Simulation summary

| formula | symmetry | method | result |
|---|---|---|---|
| rhombohedral Hg7 S3 Se1 Te3 | R3m | Stillinger-Weber (force field) | unit cell volume (hexagonal axes) 1213 Å³; number of atoms in the cell 42 |
| Nb5C4N | R-3m | r2SCAN meta-GGA | unit cell volume (hexagonal axes, Z = 3) 335.0 Å³; volume per atom 11.17 Å³ |
| orthorhombic As1 Ga1 In1 P1 | Pmm2 | PW91 | unit cell volume 100.1 Å³; number of atoms in the cell 4 |
| NbS2Cl2 | C2/m | MS2 | unit cell volume 479.4 Å³; number of atoms in the cell 20 |
| SnGeSi2O8 | Pm | rigid-ion Morse (force field) | unit cell volume (12 atoms) 113.5 Å³ |
| triclinic As2 Be2 Ge2 P1 Sb1 | P1 | r2SCAN meta-GGA | unit cell volume 328.2 Å³; number of formula units Z 2; volume per atom 20.51 Å³ |
| white tin (Sn) | - | GFN1-xTB (tight binding) | unit cell volume (4 atoms) 88.92 Å³ |
| tetragonal As1 Cu1 O1 Th1 | P4/nmm | r2SCAN+rVV10 | unit cell volume 131.4 Å³; number of formula units Z 2 |
| MnFeAs | P-62m | DFT (PBE) | unit cell volume 118.0 Å³; number of atoms in the cell 9 |
| PdNi | Pmmn | DFT (PBEsol) | unit cell volume (Z = 2) 50.55 Å³; volume per atom 12.64 Å³ |
| hexagonal Cu1 La3 S7 Si1 | P63 | r2SCAN meta-GGA | unit cell volume 542.6 Å³; number of formula units Z 2 |
| orthorhombic La4 Ni1 O8 | Cmmm | HSE06 hybrid DFT | unit cell volume (Z = 2) 355.7 Å³; volume per atom 13.68 Å³ |